DFT results

Task: estimate the r2SCAN with HSE06 band edges result for the TiIr3–GaN (000-1) interface (remark: this method failed its lab check).
Answer: n-SBH 2.27 eV and p-SBH 0.88 eV

Q: What does r2SCAN with HSE06 band edges give for the LaPt5–InP (100) interface (remark: this method failed its lab check)?
A: The n-SBH is 0.36 eV and the p-SBH is 0.98 eV.

Q: What does r2SCAN+rVV10 with HSE06 band edges give for an Au (111) (Fm-3m) contact on InSe (0001) (P-6m2), coincidence cell 2 (remark: this method failed a lab check: a barrier's change between two metals on one substrate)?
A: The n-SBH is -0.0264 eV and the p-SBH is 1.13 eV.

Task: estimate the r2SCAN+rVV10 with HSE06 band edges result for an YbSi2 (10-11) (P6/mmm) contact on AlAs (110) (F-43m) (remark: this method failed a lab check: a barrier's change between two metals on one substrate).
Answer: n-SBH 1.19 eV and p-SBH 0.79 eV

Q: What does r2SCAN with HSE06 band edges give for Sc3RuC4 on GaSb(001) (remark: this method failed its lab check)?
A: The n-SBH is 0.15 eV and the p-SBH is 0.39 eV.

Task: estimate the r2SCAN+rVV10 with HSE06 band edges result for CuPd(110) on SiO2(0001) (quartz structure).
Answer: n-SBH 2.59 eV

Q: What does r2SCAN+rVV10 with HSE06 band edges give for a Pd3S (110) (Cmcm) contact on ZrMo2O8 (001) (C2/c) (remark: this method failed a lab check: a barrier's change between two metals on one substrate)?
A: The n-SBH is 0.62 eV and the p-SBH is 3.70 eV.

Task: estimate the r2SCAN with HSE06 band edges result for the Mg2La–Si (100) interface (remark: this method failed its lab check).
Answer: n-SBH 0.21 eV and p-SBH 0.91 eV

Q: What does r2SCAN+rVV10 with HSE06 band edges give for a Ti6O (10-10) (P-31c) contact on ScNbO4 (010) (P2/c) (remark: this method failed a lab check: a barrier's change between two metals on one substrate)?
A: The n-SBH is 1.18 eV and the p-SBH is 3.96 eV.

Q: What does r2SCAN+rVV10 with HSE06 band edges give for a PtCoO2 (01-12) (R-3m) contact on SiC (110) (F-43m) (remark: this method failed a lab check: a barrier's change between two metals on one substrate)?
A: The n-SBH is 0.58 eV and the p-SBH is 1.64 eV.

Task: estimate the r2SCAN with HSE06 band edges result for the GdB2–4H-SiC (000-1) interface (remark: this method failed its lab check; 4f levels left out).
Answer: n-SBH 2.16 eV and p-SBH 0.97 eV

Task: estimate the r2SCAN+rVV10 with HSE06 band edges result for monolayer MoTe2 in contact with TiTe2 (remark: this method failed a lab check: a barrier's change between two contacts, against spectra).
Answer: n-SBH 1.12 eV and p-SBH 0.253 eV

Q: What does r2SCAN+rVV10 with HSE06 band edges give for a FePt (100) (P4/mmm) contact on BiAlO3 (11-20) (R3c) (remark: this method failed a lab check: a barrier's change between two metals on one substrate)?
A: The n-SBH is 1.43 eV and the p-SBH is 2.25 eV.

Q: What does r2SCAN with hybrid band edges give for amorphous Si0.7Ca0.3O1.7 on GaN (remark: a learned potential made the glass; this method failed a lab check: barrier for electrons)?
A: The CBO (Si0.7Ca0.3O1.7 relative to GaN) is 3.05 eV.

Q: What does r2SCAN with HSE06 band edges give for the ZrSi2–Si (110) interface, with segregated Ge (remark: this method failed its lab check)?
A: The n-SBH is 0.48 eV and the p-SBH is 0.64 eV.

Task: estimate the r2SCAN+rVV10 with HSE06 band edges result for Ag(001) on Zr-ended CaZrO3(010) (orthorhombic perovskite structure).
Answer: n-SBH 2.18 eV

Q: What does r2SCAN+rVV10 with HSE06 band edges give for a Ta (110) (Im-3m) contact on InAs (110) (F-43m) (remark: this method failed a lab check: a barrier's change between two metals on one substrate)?
A: The n-SBH is -0.314 eV and the p-SBH is 0.605 eV.

Q: What does r2SCAN with HSE06 band edges give for the Hf–c-BN (001) interface (remark: this method failed its lab check)?
A: The n-SBH is 2.96 eV and the p-SBH is 2.82 eV.

Task: estimate the r2SCAN with HSE06 band edges result for the TaB2–AlN (000-1) interface (remark: this method failed its lab check).
Answer: n-SBH 2.69 eV and p-SBH 2.92 eV

Task: estimate the HSE06 result for Sn replacing Si at the interface between C49-TiSi2(010) and Si(001) (1.69 × 10¹⁴ atoms per square centimeter) (remark: an idealized interface; the same calculation in r2SCAN failed its lab check).
Answer: electron injection barrier at the contact 0.65 eV and Schottky barrier height to p-type material, φBp 0.50 eV

Q: What does r2SCAN+rVV10 with HSE06 band edges give for an Ag (110) (Fm-3m) contact on NdCuS2 (001) (P2_1/c) (remark: this method failed a lab check: a barrier's change between two metals on one substrate; 4f levels left out)?
A: The n-SBH is 0.649 eV and the p-SBH is 1.42 eV.

Task: estimate the r2SCAN+rVV10 with HSE06 band edges result for P21/c MoO2(010) on Fm-3m ZrO2(111) (remark: this method failed a lab check: a barrier's change between two metals on one substrate).
Answer: n-SBH 2.19 eV and p-SBH 2.81 eV

Q: What does r2SCAN+rVV10 with HSE06 band edges give for a NbRh3 (110) (Pm-3m) contact on Ge2Sb2Te5 (0001) (P-3m1) (remark: this method failed a lab check: a barrier's change between two metals on one substrate)?
A: The n-SBH is 0.50 eV and the p-SBH is -0.17 eV.

Q: What does r2SCAN with HSE06 band edges give for the Au3Cu–In2AsP (001) interface (remark: this method failed its lab check)?
A: The n-SBH is 0.07 eV and the p-SBH is 0.68 eV.

Task: estimate the r2SCAN+rVV10 with HSE06 band edges result for R-3m PtCoO2(01-12) on F-43m GaN(110) (remark: this method failed a lab check: a barrier's change between two metals on one substrate).
Answer: n-SBH 1.01 eV and p-SBH 1.99 eV

Task: estimate the r2SCAN with HSE06 band edges result for the Lu5Si3–Si (100) interface, with segregated Er (remark: this method failed its lab check; 4f levels left out).
Answer: n-SBH 0.16 eV and p-SBH 0.96 eV

Task: estimate the r2SCAN+rVV10 with HSE06 band edges result for I41/amd Zr9S2(001) on I4/mcm RbN3(001) (remark: this method failed a lab check: a barrier's change between two metals on one substrate).
Answer: n-SBH 2.08 eV and p-SBH 3.48 eV

Task: estimate the r2SCAN with HSE06 band edges result for the VPd3–4H-SiC (000-1) interface (remark: this method failed its lab check).
Answer: n-SBH 1.05 eV and p-SBH 2.09 eV

Task: estimate the r2SCAN+rVV10 with HSE06 band edges result for a NbGa3 (101) (I4/mmm) contact on AgGaTe2 (110) (I-42d) (remark: this method failed a lab check: a barrier's change between two metals on one substrate).
Answer: n-SBH 0.416 eV and p-SBH 0.642 eV

Q: What does r2SCAN+rVV10 with HSE06 band edges give for a V2AlC (0001) (P6_3/mmc) contact on SrO (100) (Fm-3m) (remark: this method failed a lab check: a barrier's change between two metals on one substrate)?
A: The n-SBH is 0.924 eV and the p-SBH is 3.85 eV.

Task: estimate the r2SCAN+rVV10 with HSE06 band edges result for a Ti2N (210) (P4_2/mnm) contact on CuAlO2 (01-12) (R-3m) (remark: this method failed a lab check: a barrier's change between two metals on one substrate).
Answer: n-SBH 1.36 eV and p-SBH 2.14 eV

Task: estimate the r2SCAN+rVV10 with HSE06 band edges result for a W (110) (Pm-3n) contact on SrSb2O6 (10-11) (P-31m) (remark: this method failed a lab check: a barrier's change between two metals on one substrate).
Answer: n-SBH 1.13 eV and p-SBH 3.73 eV